Calculated properties

| Crystal | Space group | System | Method | Averaged surface energy E_surf [J/m2] | Mean tensile surface stress τ (in-plane average) [N/m] |
|---|---|---|---|---|---|
| cubic NbV2O7 (111) | No. 205 | top layer 3 O, then V and, on the other side, top layer 3 O, then 3 O and 3 V | r²SCAN | 0.80 | 0.4 |